{"compound": "Rb2LiAlH6", "space_group": "Fm-3m", "method": "the Bethe-Salpeter equation for an X-ray absorption spectrum (on r2SCAN's bands)", "X-ray absorption cross section at the first maximum of the lithium K edge from the Bethe–Salpeter equation [Mb]": 15.7}